According to r²SCAN+rVV10, Ni4PtPdFe2B4 (Amm2, No. 38) has a density of electronic states g(E) within roughly 0.4 eV on either side of the Fermi level of 0.638 states/eV per atom, an electron spin polarization in an energy window around EF of -32.94 % and a largest on-site spin moment of 2.756 μ_B. At the r²SCAN+rVV10 with dielectric-dependent hybrid r²SCAN band edges level, InGaP2(001) [P-4m2] [zincblende (100)] grown on ZnSnP2(100) [I-42d], coincidence cell 2 (remark: not checked against measurements) shows a ΔEv (film relative to the substrate) of -0.09 eV and a ΔEc (film relative to the substrate) of 0.03 eV. According to BEEF-vdW, the (100) surface of CaAuInGa (C2/m) (10.4 Å film) (remark: doubtful) has a density of electronic states g(E) within roughly 0.2 eV on either side of the Fermi level of 0.389 states/eV per atom. At the r²SCAN+rVV10 level, a-Ti29.1Ta3.6O67.3 (remark: a learned potential made the glass) shows a Cahill minimum lattice thermal conductivity at 300 K of 1.1 W m-1 K-1, a high-temperature minimum thermal conductivity (Cahill model) of 1.4 W m-1 K-1, a longitudinal elastic wave speed of 6.02 km/s and a S-wave velocity of 3.20 km/s. According to r²SCAN, In3PdIr2Mg3 (P-62m, No. 189) has a bulk modulus B0 of 110 GPa. At the HSE level, neutral V_O (site 3 of 5) in Hf2MgO5 (Cmc2_1, No. 36) (32 atoms per supercell) shows a mean radial shift ⟨Δr⟩ of the defect's first neighbours (negative if inward) of -0.013 angstrom and a max. displacement of host atoms of 0.055 angstrom. At the optB88-vdW level, rock-salt BaS (Fm-3m) shows a G_iso of 25.8 GPa, an orientation-averaged Young's modulus of 65.1 GPa, an isotropic Poisson's ratio of 0.263, a second-order elastic constant C11 of 104 GPa, a second-order elastic constant C12 of 16.7 GPa and a second-order elastic constant C13 of 16.7 GPa. At the HSE level, Ga on Sn's site in spinel Sn3N4 (Fd-3m) (site 8a at 0.12 0.12 0.12) shows a transition level (+3/-1) above Ev of 0.45 eV and a transition level (+3/-1) below Ec of 1.19 eV. According to r²SCAN+rVV10, Cr2MnSe6 (C2/m, No. 12) has a stiffness coefficient c11 of 51.7 GPa, a stiffness coefficient c12 of 34.1 GPa, a stiffness coefficient c13 of 34.3 GPa, a stiffness coefficient c22 of 105 GPa, a stiffness coefficient c23 of 27.7 GPa and a stiffness coefficient c33 of 92.1 GPa. At the GW (G0W0 from r²SCAN) level, Zn4InGaO7 (P63/mmc) shows a QP weight at the VBM of 0.76 and a Z_CBM of 0.83. At the r²SCAN+rVV10 level, GeAtBr (P3m1, No. 156) shows an energy above the convex hull of 15 meV/atom, a mass density of 6.04 g/cm3 and a ΔEf with SOC of -0.304 eV per atom. At the r²SCAN level, Ga4Sr3Si2 (C2/m, No. 12) shows an unscreened free-carrier plasma energy ħω_p of 2.99 eV, a minimum principal-axis bare plasma energy ħω_p,min of 2.58 eV, a lowest plasmon energy of 12.48 eV, a solar absorptance αs (opaque) of 58 %, a visible light transmittance of a 10 nm film of 24 % and a width of the photon-energy range with hyperbolic dispersion of 0.00 eV. According to r²SCAN+rVV10, HfZrO4 (P-1) has a Wad on Pt(111) (r²SCAN+rVV10) of 1.31 J m⁻², a r2SCAN+rVV10 interfacial energy with Pt(111) of 2.23 J m⁻² and an adhesion-to-cohesion ratio for contact with platinum (111) at the r²SCAN-rVV10 level of 0.31. At the r²SCAN level, CoPt5Cu4 (P4/mmm) shows an avg. Bader charge (Co) of 0.65 e, an avg. Bader charge (Pt) of -0.45 e and an avg. Bader charge (Cu) of 0.40 e. According to r²SCAN+rVV10, Tb2SmK3Te6 (C2/m, No. 12) has a m*_DOS (electrons) of 1.3 mₑ, an electron effective density of states (Nc) at 300 K of 3.8e+19 cm^-3, a gap to the next-higher conduction band of 0.24 eV, a hole effective mass of 0.52 mₑ, a hole DOS effective mass of 1.0 mₑ and a VB effective density of states at 300 K of 2.5e+19 cm^-3. At the r²SCAN level, AgRhSc2 (P4/mmm, No. 123) shows a Sc 3d contribution to N(EF) in states per eV per Sc atom of 0.64, a Rh 4d contribution to N(EF) in states per eV per Rh atom of 0.29 and an Ag 4d contribution to N(EF) in states per eV per Ag atom of 0.083.